Simulation summary

At the HSEsol level, Al₃Ga₂RuSc₃ (101̄0) [P6̄2m, hexagonal] (d_slab = 17.2 Å) shows an electronic DOS in a window of about ±0.2 eV centered on the Fermi energy of 0.442 states/eV per atom.